Simulation summary

Rb₂Pd(NO₂)₂Cl₂ in No. 64; r²SCAN; N quadrupolar coupling constant CQ (absolute value) 3.80 MHz; position of the highest-frequency peak in the nitrogen NQR spectrum 3.14 MHz; Cl-site Vzz 16.8 ×10²¹ V/m²; EFG asymmetry parameter η at the Cl site 0.21; Cl quadrupolar coupling constant CQ (absolute value) 33.2 MHz; position of the highest-frequency peak in the chlorine NQR spectrum 16.7 MHz
Cd₂Ge₂As₃P in No. 5; r2SCAN+rVV10; linear pressure coefficient of Eg 87.8 meV/GPa; calculated V(dE_g/dV) -5.89 eV; calculated direct band gap deformation potential ∂Eg,dir/∂ln V -5.89 eV; bulk modulus (K) 67.0 GPa